crystal & symmetry & functional & remark & result \\
\hline
BaMoPO6 & P312, trigonal & PBEsol & not the ground state & total spin moment 0.99 μB per formula unit \\
ZrRh2Si2 & I4/mmm & r2SCAN & - & total magnetic moment 0.00 μB per formula unit \\
Fe4GaAlN2 & P-6m2 & LDA & - & magnetic moment 0.12 μB per formula unit \\
MgTiB4 & Pmmm & r2SCAN & - & total magnetic moment 0.00 μB per formula unit \\